{"formula": "Ce1 S6 Sc2 Tl3", "sg": "C2/m, no. 12", "xc": "r2SCAN+rVV10", "energy above hull [meV/atom]": 20, "cohesive energy [eV/atom]": 4.80, "density [g/cm³]": 5.82, "formation energy with spin-orbit coupling [eV/atom]": -1.572}
{"formula": "LiLaZr2N4", "sg": "Cmcm", "xc": "r²SCAN", "energy above hull [meV/atom]": 0.0, "cohesive energy [eV/atom]": 6.20, "density [g/cm³]": 6.34}
{"formula": "Cl6 K1 Ru1 Zn1", "sg": "P312, no. 149", "xc": "r2SCAN+rVV10", "energy above hull [meV/atom]": 31, "cohesive energy [eV/atom]": 3.25, "density [g/cm³]": 3.02}
{"formula": "Tl2CuCoO4", "sg": "Fddd", "xc": "r2SCAN+U+rVV10", "energy above hull [meV/atom]": 242, "density [g/cm³]": 6.43, "formation energy with spin-orbit coupling [eV/atom]": -0.671}
{"formula": "LiThAsO", "sg": "P4/nmm", "xc": "r²SCAN", "energy above hull [meV/atom]": 0.0, "cohesive energy [eV/atom]": 5.67, "density [g/cm³]": 7.75, "formation energy with spin-orbit coupling [eV/atom]": -2.359}
{"formula": "Cl5 Rb2 U1", "sg": "Pnma, no. 62", "xc": "r2SCAN+U", "energy above hull [meV/atom]": 0.0, "density [g/cm³]": 3.97}
{"formula": "O12 P4 Sn1", "sg": "Pbcn, no. 60", "xc": "r²SCAN", "energy above hull [meV/atom]": 19, "cohesive energy [eV/atom]": 5.16, "density [g/cm³]": 3.02, "formation energy with spin-orbit coupling [eV/atom]": -2.168}
{"formula": "C12H20CuN12Na2O18", "sg": "P-1", "xc": "r2SCAN+rVV10", "energy above hull [meV/atom]": 18, "cohesive energy [eV/atom]": 4.78, "density [g/cm³]": 2.06}
{"formula": "Na1 O6 Pb2 Pu1", "sg": "R3, no. 146", "xc": "r2SCAN+U", "energy above hull [meV/atom]": 138, "density [g/cm³]": 8.48}
{"formula": "H2 I3 U1", "sg": "C2/m, no. 12", "xc": "r2SCAN+rVV10", "energy above hull [meV/atom]": 86, "cohesive energy [eV/atom]": 3.26, "density [g/cm³]": 4.81, "formation energy with spin-orbit coupling [eV/atom]": -0.717}
{"formula": "Cs4 I8 K3 Rb1", "sg": "R-3m, no. 166", "xc": "r2SCAN+rVV10", "energy above hull [meV/atom]": 27, "cohesive energy [eV/atom]": 2.87, "density [g/cm³]": 3.62, "formation energy with spin-orbit coupling [eV/atom]": -1.709}
{"formula": "C6H16F4N2Si", "sg": "P21, no. 4", "xc": "r2SCAN+rVV10", "energy above hull [meV/atom]": 116, "cohesive energy [eV/atom]": 4.25, "density [g/cm³]": 1.61}
{"formula": "Br1 Cl1 F1 Rb3", "sg": "P21/m, no. 11", "xc": "r2SCAN+rVV10", "energy above hull [meV/atom]": 27, "cohesive energy [eV/atom]": 3.40, "density [g/cm³]": 3.35}
{"formula": "C13H13N3O3", "sg": "P21, no. 4", "xc": "r2SCAN+rVV10", "energy above hull [meV/atom]": 210, "cohesive energy [eV/atom]": 5.01, "density [g/cm³]": 1.50}
{"formula": "I6 Mg1 Rb2 Sr1", "sg": "R-3, no. 148", "xc": "r2SCAN+rVV10", "energy above hull [meV/atom]": 45, "cohesive energy [eV/atom]": 3.02, "density [g/cm³]": 4.04, "formation energy with spin-orbit coupling [eV/atom]": -1.591}
{"formula": "O12 P4 Sb1", "sg": "P21, no. 4", "xc": "r²SCAN", "energy above hull [meV/atom]": 56, "cohesive energy [eV/atom]": 4.98, "density [g/cm³]": 3.26, "formation energy with spin-orbit coupling [eV/atom]": -2.022}
{"formula": "Sr9In4", "sg": "I4/m", "xc": "r²SCAN", "energy above hull [meV/atom]": 19, "cohesive energy [eV/atom]": 2.37, "density [g/cm³]": 3.97}
{"formula": "O6 Pu1 Sc1 Sr1", "sg": "P-31c, no. 163", "xc": "r²SCAN", "energy above hull [meV/atom]": 55, "cohesive energy [eV/atom]": 5.93, "density [g/cm³]": 5.73, "formation energy with spin-orbit coupling [eV/atom]": -3.105}
{"formula": "Ga1 Na3 O6 Rh2", "sg": "C2/m, no. 12", "xc": "r²SCAN", "energy above hull [meV/atom]": 0.0, "cohesive energy [eV/atom]": 4.43, "density [g/cm³]": 5.76}
{"formula": "TiCl3", "sg": "C2/c", "experimental value": "TiCl3 (hexagonal): density 2.64 g/cm³ (298 K)", "xc": "r2SCAN+U+rVV10", "energy above hull [meV/atom]": 0.0, "density [g/cm³]": 2.65}
{"formula": "Ac1 Al1 Li2 O4", "sg": "I-42m, no. 121", "xc": "r²SCAN", "energy above hull [meV/atom]": 26, "cohesive energy [eV/atom]": 5.68, "density [g/cm³]": 5.78, "formation energy with spin-orbit coupling [eV/atom]": -2.970}
{"formula": "B5 I1 Mg8 N10", "sg": "Imma, no. 74", "xc": "r²SCAN", "energy above hull [meV/atom]": 13, "cohesive energy [eV/atom]": 5.03, "density [g/cm³]": 2.42, "formation energy with spin-orbit coupling [eV/atom]": -1.118}
{"formula": "Ni2CrO2(BO3) ludwigite", "xc": "r2SCAN+U", "energy above hull [meV/atom]": 0.0, "density [g/cm³]": 5.17}
{"formula": "Cu1 Ga1 O4 Pd1", "sg": "Imma, no. 74", "xc": "r²SCAN", "energy above hull [meV/atom]": 56, "cohesive energy [eV/atom]": 4.28, "density [g/cm³]": 6.68}
{"formula": "CsKAuF6", "sg": "Cm", "xc": "r²SCAN", "energy above hull [meV/atom]": 21, "cohesive energy [eV/atom]": 3.19, "density [g/cm³]": 5.07, "formation energy with spin-orbit coupling [eV/atom]": -2.074}
{"formula": "Cl8 Pb2 Pu1 Rb1", "sg": "Pmmm, no. 47", "xc": "r2SCAN+rVV10", "energy above hull [meV/atom]": 50, "cohesive energy [eV/atom]": 3.69, "density [g/cm³]": 4.98, "formation energy with spin-orbit coupling [eV/atom]": -1.859}
{"formula": "Ba2 Co1 Mo1 O6", "sg": "Fm-3m, no. 225", "xc": "r2SCAN+U", "energy above hull [meV/atom]": 0.0, "density [g/cm³]": 6.56}
{"formula": "C2H6ClN3OS", "sg": "P21/c, no. 14", "xc": "r2SCAN+rVV10", "energy above hull [meV/atom]": 189, "cohesive energy [eV/atom]": 4.01, "density [g/cm³]": 1.74}
{"formula": "In1 P3 Sr3", "sg": "Pnma, no. 62", "experimental value": "density 4.06 g/cm³ (orthorhombic, X-ray density)", "xc": "r2SCAN+rVV10", "energy above hull [meV/atom]": 0.0, "cohesive energy [eV/atom]": 3.90, "density [g/cm³]": 4.08}
{"formula": "hexagonal rubidium hexafluorogermanate", "sg": "P63mc, no. 186", "xc": "r²SCAN", "energy above hull [meV/atom]": 0.0, "cohesive energy [eV/atom]": 4.19, "density [g/cm³]": 4.06}
{"formula": "Gd3 N1 O1 Se2", "sg": "C2/m, no. 12", "xc": "r²SCAN", "energy above hull [meV/atom]": 1, "cohesive energy [eV/atom]": 6.04, "density [g/cm³]": 7.30}
{"formula": "Bi1 F6 Mn1 Tl1", "sg": "P-31c, no. 163", "xc": "r2SCAN+U", "energy above hull [meV/atom]": 94, "density [g/cm³]": 5.55, "formation energy with spin-orbit coupling [eV/atom]": -2.420}